Formula  Space group  Theory  Result
Zr3Ru3Ge2Si  P-62m  r2SCAN  4d-projected electron count per Zr site in the occupied bands 3.0; band center ε_4d − EF of occupied Zr states -2.85 eV; 4d-projected electron count per Ru site in the occupied bands 7.4; band center ε_4d − EF of occupied Ru states -2.74 eV; 4s-projected electron count per Ge site in the occupied bands 1.3; band center ε_4s − EF of occupied Ge states -9.64 eV
Ca2BiGaO6  P21/c  r2SCAN  4p-projected electron count per Ga site in the occupied bands 0.7; VBM-referenced center of mass of the occupied Ga 4p partial DOS -3.13 eV; 2p-projected electron count per O site in the occupied bands 5.1; VBM-referenced center of mass of the occupied O 2p partial DOS -1.47 eV
ZnAl2Br8  C2/m  r2SCAN+rVV10  3d-projected electron count per Zn site in the occupied bands 10; VBM-referenced center of mass of the occupied Zn 3d partial DOS -5.78 eV; 3p-projected electron count per Al site in the occupied bands 1.6; 4p-projected electron count per Br site in the occupied bands 5.4; VBM-referenced center of mass of the occupied Br 4p partial DOS -1.57 eV
Mn3Se2S4  P3m1  r2SCAN+rVV10  3d-projected electron count per Mn site in the occupied bands 5.3; band center ε_3d − EF of occupied Mn states -3.84 eV; 4p-projected electron count per Se site in the occupied bands 4.4; band center ε_4p − EF of occupied Se states -3.31 eV; 3p-projected electron count per S site in the occupied bands 4.6; band center ε_3p − EF of occupied S states -3.52 eV
C20H16N4O16Pr2  P-1  r2SCAN+rVV10  2p-projected electron count per C site in the occupied bands 2.4; VBM-referenced center of mass of the occupied C 2p partial DOS -5.04 eV; 2p-projected electron count per O site in the occupied bands 4.8; VBM-referenced center of mass of the occupied O 2p partial DOS -3.39 eV
MnPuO4(OH)2  Cm  r2SCAN+U  3d-projected electron count per Mn site in the occupied bands 4.8; VBM-referenced center of mass of the occupied Mn 3d partial DOS -3.32 eV; 6d-projected electron count per Pu site in the occupied bands 1.6; VBM-referenced center of mass of the occupied Pu 6d partial DOS -3.80 eV; 5f-projected electron count per Pu site in the occupied bands 4.7; VBM-referenced center of mass of the occupied Pu 5f partial DOS -2.41 eV
CaRuF6  P312  r2SCAN  4d-projected electron count per Ru site in the occupied bands 5.5; VBM-referenced center of mass of the occupied Ru 4d partial DOS -4.08 eV; 2p-projected electron count per F site in the occupied bands 5.6; VBM-referenced center of mass of the occupied F 2p partial DOS -4.80 eV
C21H16O3  P21  r2SCAN+rVV10  2p-projected electron count per C site in the occupied bands 2.8; VBM-referenced center of mass of the occupied C 2p partial DOS -4.72 eV; 1s-projected electron count per H site in the occupied bands 0.7; VBM-referenced center of mass of the occupied H 1s partial DOS -5.51 eV; 2p-projected electron count per O site in the occupied bands 4.5; VBM-referenced center of mass of the occupied O 2p partial DOS -3.73 eV